DFT results

BaCaLa [P4/nmm]
functional: r2SCAN
unit cell volume (Z = 2): 287.4 Å³
volume per atom: 47.90 Å³

KTlHgSnTe4 [I222]
functional: LDA
unit cell volume (16 atoms): 483.1 Å³

NaSr2SiCl [P4mm]
functional: PBEsol
unit cell volume (Z = 1): 209.8 Å³

Mg24Zn7CrTe32 [P-42m]
functional: r2SCAN+rVV10
conventional cell volume (64 atoms): 2056 Å³

C7H3F2Sb [P2_1/m]
functional: HSE06+D3(BJ)
conventional cell volume: 330.0 Å³
number of formula units Z: 2

indium sesquitelluride (In2Te3) [Imm2]
functional: revPBE
unit cell volume (Z = 2): 409.0 Å³
volume per atom: 40.90 Å³

MgRu2Ga [Fm-3m]
functional: PBE
cell volume V (Z = 4): 230.7 Å³

Fe3Pt2Ni [P4/mmm]
functional: PBEsol
unit cell volume: 75.61 Å³
number of formula units Z: 1
volume per atom: 12.60 Å³

Hf3Zr4Pb [Pmm2]
functional: MACE-MPA-0 (machine-learned potential)
conventional cell volume: 185.2 Å³
number of formula units Z: 1

platinous sulfide (PtS) [P4_2/mmc]
functional: OFR2
conventional cell volume (4 atoms): 74.00 Å³

Rh2In2Ga [P4/mbm]
functional: r2SCAN
unit-cell volume (Z = 2): 174.3 Å³
volume per atom: 17.43 Å³

MnRh3Al4 [Im-3m]
functional: revTPSS
unit cell volume (Z = 2): 207.7 Å³